Pd14PtBi (space group Amm2); r2SCAN meta-GGA; Fermi-level DOS projected onto Pd 4d orbitals (per eV per Pd atom) 1.34; Fermi-level DOS projected onto Pt 5d orbitals (per eV per Pt atom) 1.20; Fermi-level DOS projected onto Bi 6s orbitals (per eV per Bi atom) 0.11; Fermi-level DOS projected onto Bi 6p orbitals (per eV per Bi atom) 0.23